Computed values

With MACE-MPA-0 (machine-learned potential), we obtain for RePdAs [P-62m] (remark: doubtful: it relaxed to a cell whose proportions differ from the given one's by over 8%) a unit-cell volume of 135.1 Å³, a number of formula units Z of 3 and a volume per atom of 15.01 Å³.